Computed values

ScLaBr4Cl2 (Pm, no. 6)
functional: PBEsol
unit cell volume (8 atoms): 232.7 Å³

PbB4O7 (Pmn21)
functional: HSE06
unit cell volume (Z = 2): 205.4 Å³

TiPbO2Te (P4/mmm, no. 123)
functional: PBE
conventional cell volume: 94.83 Å³
number of atoms in the cell: 5
volume per atom: 18.97 Å³

WV2C (Cmcm)
functional: PET-OMat-S (machine-learned potential)
unit cell volume: 183.3 Å³
number of formula units Z: 4